First-principles data

PET-OMat-S (machine-learned potential) run on TiTa4C4 (No. 87) finished: C44 = 120.0 GPa, maximum zone-centre vibrational frequency of the computational cell = 726.2 cm-1, Hill-averaged Poisson ratio = 0.253, polycrystalline P-wave velocity = 5.993 km s⁻¹, isotropic aggregate V_S = 3.445 km s⁻¹, Debye temperature from elastic constants = 494.5 K
MACE-MPA-0 (machine-learned potential) run on W4Ti3 (No. 160) finished: C44 = 71.65 GPa, Hill-averaged Poisson ratio = 0.341, polycrystalline P-wave velocity = 4.723 km s⁻¹, isotropic aggregate V_S = 2.320 km s⁻¹, Debye temperature from elastic constants = 306.9 K